At the MACE-MPA-0 (machine-learned potential) level, antiperovskite Co3MgC shows a volume of the unit cell of 53.62 Å³ and a number of atoms in the cell of 5.
According to r2SCAN meta-GGA, MgCrNi6 (P4/mmm) has a volume of the unit cell of 90.16 Å³ and a number of formula units Z of 1.